Calculations on monoclinic WScMgCaO₆ [Cm, no. 8] with LDA yield a volume of the unit cell of 224.0 Å³ and a number of formula units Z of 2.

Calculations on hexagonal LiNaO [P6₃/mmc, no. 194] with optB88-vdW yield a volume of the unit cell (Z = 2) of 65.07 Å³.

Calculations on cubic AuCoV₆ [Pm3̄, no. 200] with r2SCAN yield a volume of the unit cell of 107.1 Å³ and a number of atoms in the cell of 8.

Calculations on monoclinic CrFeRb₂Br₆ [Cc, no. 9] with r²SCAN+U+rVV10 yield a volume of the unit cell of 1190 Å³ and a number of atoms in the cell of 40.

Calculations on hexagonal SeO₃ [P6₃22, no. 182] with MACE-MPA-0 (machine-learned potential) yield a volume of the unit cell (8 atoms) of 81.27 Å³ and a volume per atom of 10.16 Å³.

Calculations on Sr2BiNbO6 [Pmm2] with MACE-MPA-0 (machine-learned potential) yield a volume of the unit cell (Z = 1) of 175.3 Å³.

With r2SCAN, we obtain for tetragonal FeRb₃O₅ [I4/mcm, no. 140] a volume of the unit cell (36 atoms) of 682.9 Å³.

With HSE06+D3, we obtain for orthorhombic BiSBr [Pnma, no. 62] a volume of the unit cell (Z = 4) of 310.1 Å³.